Simulation summary

- tetragonal Ti2CuIn in I4/mmm: r2SCAN hull distance 37 meV atom⁻¹, energy of cohesion 4.10 eV atom⁻¹, electronic density of states at the Fermi level N(E_F) 0.40 per eV per atom, bare electronic specific heat coefficient γ 3.76 mJ/(mol K²), density ρ 6.84 g cm⁻³
- beta-MoTe2: r²SCAN+rVV10, harmonic, at constant volume constant-volume heat capacity at 298 K (r2SCAN, harmonic approximation) 71.1 J/(mol K)
- orthorhombic LuFeSi in Pnma: PBEsol+DMFT electronic specific-heat coefficient γ 12.672 mJ/(mol K²)
- rhombohedral CaY3Cu4 in R-3m: r2SCAN hull distance 51 meV atom⁻¹, energy of cohesion 3.92 eV atom⁻¹, electronic density of states at the Fermi level N(E_F) 0.58 per eV per atom, bare electronic specific heat coefficient γ 10.96 mJ/(mol K²), density ρ 5.56 g cm⁻³
- tetragonal BaAg3Si in I4mm: r2SCAN hull distance 55 meV atom⁻¹, energy of cohesion 3.28 eV atom⁻¹, electronic density of states at the Fermi level N(E_F) 0.34 per eV per atom, bare electronic specific heat coefficient γ 4.05 mJ/(mol K²), density ρ 7.00 g cm⁻³
- tetragonal MnGe2 in I4/mcm: PBEsol+DMFT electronic specific-heat coefficient γ 23.331 mJ/(mol K²)
- tetragonal TiRh6Al in P4/mmm: r2SCAN hull distance 42 meV atom⁻¹, energy of cohesion 5.71 eV atom⁻¹, electronic density of states at the Fermi level N(E_F) 0.80 per eV per atom, bare electronic specific heat coefficient γ 15.04 mJ/(mol K²), density ρ 10.41 g cm⁻³
- tetragonal SrCa in P4/nmm: r2SCAN hull distance 23 meV atom⁻¹, energy of cohesion 1.92 eV atom⁻¹, electronic density of states at the Fermi level N(E_F) 0.88 per eV per atom, bare electronic specific heat coefficient γ 4.14 mJ/(mol K²), density ρ 2.13 g cm⁻³
- V4SiSe4S4 in F-43m: r2SCAN S_vib(50 K) 25 J/(mol K), S_vib(100 K) 98 J/(mol K), S_vib(200 K) 243 J/(mol K), S_vib(298 K) 352 J/(mol K), S_vib(600 K) 566 J/(mol K), S_vib(1000 K) 728 J/(mol K)
- rhombohedral Bi2MgSe4 in R-3m: r²SCAN+rVV10 S_vib(50 K) 47.6 J/(mol K), S_vib(100 K) 122.5 J/(mol K), S_vib(200 K) 226.8 J/(mol K), S_vib(298 K) 293.3 J/(mol K), S_vib(600 K) 413.0 J/(mol K), S_vib(1000 K) 501.9 J/(mol K)
- Y2C electride in R-3m: r²SCAN+rVV10 S_vib(50 K) 6.0 J/(mol K), S_vib(100 K) 24.0 J/(mol K), S_vib(200 K) 57.3 J/(mol K), S_vib(298 K) 82.2 J/(mol K), S_vib(600 K) 131.1 J/(mol K), S_vib(1000 K) 168.3 J/(mol K)
- monoclinic Ag7Ga5 in C2/m: r2SCAN hull distance 40 meV atom⁻¹, energy of cohesion 2.83 eV atom⁻¹, electronic density of states at the Fermi level N(E_F) 0.27 per eV per atom, bare electronic specific heat coefficient γ 7.8 mJ/(mol K²), density ρ 8.99 g cm⁻³